Computed values

Compound; Space group; Method; Remark; Result
Al24Sr16O48Se3S; F-43m; r2SCAN; -; "unit cell volume (Z = 4) 6451 Å³; volume per atom 17.53 Å³"
cubic double perovskite Sr2MgTeO6; Fm-3m; TPSS; -; "unit cell volume (Z = 4) 505.7 Å³; volume per atom 12.64 Å³"
chromium manganese phosphide Cr2MnP; I-42m; PBE; -; "unit cell volume (Z = 8) 364.8 Å³; volume per atom 11.40 Å³"
Pb2SeTe; R-3m; SevenNet-l3i5 (machine-learned potential); -; "unit cell volume (hexagonal axes) 391.7 Å³; number of formula units Z 3"
Pu-Ag-Cd compound PuAgCd; P-6m2; r2SCAN; -; "unit cell volume (3 atoms) 67.08 Å³; volume per atom 22.36 Å³"
Cs-Au-Bi compound Cs2AuBi; Cmcm; PBEsol; -; "unit cell volume 676.9 Å³; number of formula units Z 4"
TiYLaLiO5Cl; P4/nmm; r2SCAN+rVV10; -; "unit cell volume 277.0 Å³; number of formula units Z 2; volume per atom 13.85 Å³"
HgGeSb2; I-42d; r2SCAN+rVV10; -; "unit cell volume 496.0 Å³; number of atoms in the cell 16; volume per atom 31.00 Å³"
stannite CdCu2GeSe4; -; PET-MAD-S 1.6 (machine-learned potential); -; "unit cell volume 370.5 Å³; number of formula units Z 2; volume per atom 23.16 Å³"
lithium chromium oxide Li2CrO3; P-1; r2SCAN+U; -; unit cell volume (Z = 3) 142.2 Å³
CH8N4O4Te; P-1; rVV10; -; "unit cell volume (36 atoms) 343.3 Å³; volume per atom 9.536 Å³"
lead cadmium telluride PbCdTe2; Cm; LDA; -; "unit cell volume 708.5 Å³; number of formula units Z 6; volume per atom 29.52 Å³"
LiHCl2; Pnnm; optB86b-vdW; -; "unit cell volume 130.6 Å³; number of atoms in the cell 8"
BaZrBi; I4/mmm; r2SCAN+rVV10; -; "unit cell volume 403.6 Å³; number of atoms in the cell 12"
Al2Ga2As2PSb; P2; r2SCAN; -; unit cell volume (8 atoms) 189.4 Å³
TaSb2; I4/mmm; HSE06; -; unit cell volume (6 atoms) 126.1 Å³
CoFeN2; P-4m2; PBE; -; unit cell volume (4 atoms) 38.19 Å³
zinc cadmium tin oxide ZnCdSn2O6; R3; PBEsol; -; "unit cell volume (hexagonal axes) 356.5 Å³; number of formula units Z 3"
CdHgZn2Se4; P-42m; PBEsol; -; unit cell volume (8 atoms) 201.9 Å³
YCo2Pb2; I4/mmm; PET-OMat-S (machine-learned potential); -; "unit cell volume 213.4 Å³; number of atoms in the cell 10"
TiSbO2; Cmc2_1; r2SCAN+U+rVV10; -; unit cell volume (Z = 40) 2418 Å³
Sc3La2P4As; Imm2; SevenNet-l3i5 (machine-learned potential); -; "unit cell volume (Z = 2) 451.5 Å³; volume per atom 22.57 Å³"
double perovskite FeCrLa2O6; R-3; PBE; not the ground state; "unit cell volume (hexagonal axes) 365.0 Å³; number of formula units Z 3; volume per atom 12.17 Å³"
Ga2Mn2RhIrHf2; P-4m2; PBEsol; -; "unit cell volume 116.6 Å³; number of formula units Z 1; volume per atom 14.57 Å³"
C8H6N2O2S4; P-1; r2SCAN+D3(BJ)-ATM; -; unit cell volume (Z = 1) 271.6 Å³
Nb-Ru compound NbRu3; P6_3/mmc; LDA; -; "unit cell volume (Z = 2) 113.0 Å³; volume per atom 14.13 Å³"
Zr-Cu-Zn-Ga compound Zr4CuZnGa2; R-3m; r2SCAN; -; "unit cell volume (hexagonal axes) 439.1 Å³; number of atoms in the cell 24"
rock-salt PbTe; -; GFN1-xTB (tight binding); -; "unit cell volume 241.3 Å³; number of formula units Z 4; volume per atom 30.17 Å³"
Cu3GeO4; Pmn2_1; r2SCAN; -; "unit cell volume 184.3 Å³; number of formula units Z 2"
potassium carbide KC8; Fddd; r2SCAN; -; "unit cell volume (72 atoms) 902.2 Å³; volume per atom 12.53 Å³"
iridium chromium gallium oxide Ir2CrGaO8; Immm; r2SCAN; -; unit cell volume (24 atoms) 245.8 Å³
NbSiBr7; P3; r2SCAN+D4; -; unit cell volume (18 atoms) 570.8 Å³